formula  symmetry  method  remark  result
tricopper silicide  P63/mmc, No. 194  MACE-MPA-0 (machine-learned potential)  -  unit cell volume (8 atoms) 96.43 Å³; volume per atom 12.05 Å³
Li3Ca2AlAs2Se2  P2/m  r2SCAN+rVV10  -  unit cell volume 417.0 Å³; number of formula units Z 2
spinel hafnium(IV) nitride  -  DFT-PBEsol  -  conventional cell volume 734.0 Å³; number of formula units Z 8
rutile VO2  P42/mnm  MACE-MPA-0 (machine-learned potential)  doubtful: it relaxed to a cell whose proportions differ from the given one's by over 8%  conventional cell volume 62.05 Å³; number of formula units Z 2; volume per atom 10.34 Å³
La3ScO  Pm-3m, No. 221  r2SCAN+rVV10  -  unit-cell volume 132.8 Å³; number of formula units Z 1; volume per atom 26.56 Å³
PbSc2B2S7  R32, No. 155  DFT-PBE  -  cell volume V (hexagonal axes, 36 atoms) 1087 Å³; volume per atom 30.19 Å³
Rb3La2DySe6  C2/m  r2SCAN+rVV10  -  volume of the unit cell 777.8 Å³; number of formula units Z 2
LuHf3Pd4  Cm, No. 8  DFT-PBEsol  -  volume of the unit cell (Z = 2) 296.9 Å³; volume per atom 18.55 Å³